| Crystal | Space group | Functional | p-type Fermi surface complexity factor N_v*K* from G0W0 | m_h* (G0W0, lightest direction) [m₀] | G0W0 hole effective mass along the heaviest direction [m₀] | Assured Fermi surface complexity factor for holes from G0W0 | Assured valence-band density of states effective mass in the G0W0 approximation [m₀] |
|---|---|---|---|---|---|---|---|
| ordered Cd0.5Zn0.5Te | R3m | G0W0@r²SCAN | 1.1 | 0.32 | 1.37 | 1.1 | 0.47 |